Calculations on Ga4Al4P5As3 (Pmm2) (pressurized to 2 GPa) with PBEsol+D3(BJ) yield a volume of 20.5 Å³/atom.
With r²SCAN+rVV10, we obtain for Ag2CdSiS4 (I-4) a volume of 22.0 Å³/atom.
Calculations on BiInS2 (C2/c) with r²SCAN + SOC (remark: The undoped crystal's own electrons and holes change the coefficient by 10 μV/K or more up to 10²¹ per cm³ at 300 K, up to 10²¹ at 600 K and up to 10²¹ at 900 K, and the second set's often at heavier doping and lower temperature too. Those values, of which some even have their sign reversed, hang on the overlap, and on giving electrons and holes the same relaxation time. r2SCAN can close a real gap. HSE06 gives these bands no gap) yield a undoped Seebeck coefficient (600 K) of -3 μV/K and a undoped Seebeck coefficient (900 K) of -6 μV/K.
With HSE06, we obtain for ZnPd2Se3 (P-3m1) a calculated band gap of 0.00 eV.
Calculations on Rb3Cr2SnBr9 (P-3m1) with r²SCAN+U+rVV10 yield an electrons per atom (filled shells, Sn 5p) of 1.6, an electrons per atom (filled shells, Br 4p) of 5.5 and a band centre from the Fermi level (filled shells, Br 4p) of -3.53 eV.
Calculations on La4CuO7 (C2/m) with r2SCAN yield an isochoric specific heat at 298 K of 0.349 J/(g K).
With HSE06 + SOC, we obtain for ScPtP (Pnma) a undoped Seebeck coefficient (c, 300 K) of -3 μV/K, a undoped Seebeck coefficient (c, 600 K) of -4 μV/K and a undoped Seebeck coefficient (c, 900 K) of -6 μV/K.
Calculations on Mg2Ag5Zn (Pbam) with r2SCAN yield a plasma frequency of 7.87 eV, a rms Fermi velocity of 12.3 ×10⁵ m/s, a resistivity times mean free path of 10.2 ×10⁻¹⁶ Ω m², a lowest plasma frequency of 7.68 eV, a highest plasma frequency of 8.20 eV and a resistivity times mean free path along best axis of 9.44 ×10⁻¹⁶ Ω m².
With HSE06, we obtain for AgPd3O6 (Cmmm) a calculated gap of one spin of 1.01 eV.
With HSE06 + SOC, we obtain for electron transport in YBi(PO4)2 (I-4m2) a Seebeck coefficient at 300 K (doping 1e+18 per cm³) of -607 μV/K, a Seebeck coefficient at 300 K (doping 1e+19 per cm³) of -410 μV/K, a Seebeck coefficient at 300 K (doping 1e+20 per cm³) of -222 μV/K and a Seebeck coefficient at 300 K (doping 1e+21 per cm³) of -96 μV/K.
With r2SCAN, we obtain for Ag2B2SeS3 (C2) a formation energy of -0.28 eV/atom.
Calculations on the (10-10) surface plane of UPtIn (P-62m) (6.3 Å thick layer) with PBEsol yield a work function of 3.17 eV.
Calculations on YFeC2 (Cc) with r²SCAN + SOC yield an orbital moments (spins along b, Fe) of 0.029 μB.
With r2SCAN, we obtain for NaSi2N3 (Cmc2_1) a density of 3.18 g/cm³, an energy above competing phases of -132 meV/atom and a cohesive energy of 5.35 eV/atom.
Calculations on Ba2CdSb2 (Cmc2_1) with r2SCAN yield a mean electron effective mass of 0.20 m_e.
Calculations on the (103) surface plane of Fe4CoAl (P4/mmm) with r2SCAN yield a work function of 4.71 eV.
With rVV10, we obtain for Au2N2C2SO (Pm) a density of 5.662 g/cm³, a mean distance to the nearest neighbour of 1.464 Å, a lattice constant a of 3.440 Å, a β of the conventional cell of 94.49 ° and a mean distance from the Au site to its 2 nearest neighbours of 2.054 Å.
Calculations on ScIrGa2 (Cmcm) with r2SCAN yield a resistivity times mean free path along worst axis of 13.4 ×10⁻¹⁶ Ω m².
With HSE06, we obtain for the (110) surface of TaN (I41md) (9.2 Å film) a surface energy of 3.30 J/m2.
With r²SCAN+rVV10, we obtain for Li9ZnFe10Se12S8 (I-4) a volume of 21.2 Å³/atom.
With r2SCAN, we obtain for Mg2Zn2Al (P4/mbm) a mean Bader charge (Mg) of 1.53 e, a mean Bader charge (Zn) of -1.64 e and a mean Bader charge (Al) of 0.21 e.
Calculations on Re incorporated on the Al sublattice in Nb2AlC MAX phase (P6_3/mmc) (on 1 of 8 sublattice sites) with PET-OMat-S (machine-learned potential) yield a substitution energy of 1.64 eV.
Calculations on electron transport in BaCaCr2O8 (P-3m1) with HSE06 + SOC yield a highest power factor over relaxation time (300 K) of 17 ×10¹⁰ W/(m K² s), a highest power factor over relaxation time (600 K) of 18 ×10¹⁰ W/(m K² s) and a highest power factor over relaxation time (900 K) of 17 ×10¹⁰ W/(m K² s).
Calculations on TiTaMnFe (F-43m) with r2SCAN yield a states at the Fermi level of 0.23 per eV per atom.